{"compound": "LaScTaNbO8", "space_group": "P2", "method": "r2SCAN", "cell volume V (12 atoms) [Å³]": 153.7}